compound & symmetry & case & method & result \\
\hline
Cu7Pt(111) surface & #225 & - & RPBE & adsorption energy of H by RPBE -0.32 eV \\
GaIn3Sb4(100) surface & #215 & - & RPBE & adsorption energy of H by RPBE 0.64 eV \\
Ni2Ga3 & P-3m1 & slab: large & RPBE & adsorption energy of H by RPBE -0.01 eV \\
Cr5Se8(20-1) surface & #12 & - & RPBE & adsorption energy of H by RPBE 0.44 eV; adsorption energy of OH by RPBE 0.45 eV; adsorption energy of H less that of OH by RPBE 0.00 eV \\